Simulation summary

rVV10 gives TaPt$_{2}$S$_{2}$Se$_{4}$ (P3m1, trigonal) a minimum optical phonon frequency ω$_{min}$ at the Γ point (imaginary modes negative) of 21.21 1/cm.
r²SCAN predicts that Cu2Au8Sn (Cmmm) has an ε″ (interband, 0.5 eV) of 131, an ε″ (interband, 0.75 eV) of 76, an ε″ (interband, 1 eV) of 41, an ε″ (interband, 1.25 eV) of 23, an ε″ (interband, 1.5 eV) of 16 and an ε″ (interband, 2 eV) of 12.
r2SCAN+rVV10 with HSE06 band edges predicts that Ia-3 La2O3(110) on P-4m2 Si3Ge(112) [diamond structure (110)] has a valence band offset of the film with respect to the substrate of -3.42 eV and a conduction band offset of the film with respect to the substrate of 0.67 eV.
r²SCAN predicts that Cu$_{3}$Cr$_{4}$Se$_{8}$ (Imm2, orthorhombic) has a shortest Cu–Se bond length of 2.32 Å and a shortest Cr–Se bond length of 2.51 Å.
r²SCAN predicts that the (01-12) surface of NiGaV3Se8 (R3m) (ending in 2 Se over NiSe2) has a vacuum work function of 5.48 eV.
PBEsol+U gives Sr2CuO2Br2 (I4/mmm) (remark: on the crystal relaxed again in that, with a U of 7 eV on Cu) an ε$_{∞}$ of 5.35.
PET-OMat-S (machine-learned potential) predicts that TaMoSi$_{3}$C$_{5}$ (R3m, rhombohedral) has an elastic tensor component C$_{44}$ of 50.42 GPa, a Poisson's ratio ν$_{H}$ in the Hill approximation of 0.314, a longitudinal sound velocity v$_{l}$ (polycrystalline) of 7.156 km s⁻¹, a polycrystalline transverse sound velocity of 3.725 km s⁻¹ and a Debye temperature (elastic) of 546.5 K.
vdW-DF-cx predicts that the (010) surface of Ti2Ru (Cmcm) (13.2 Å film) has a vacuum work function of 4.54 eV.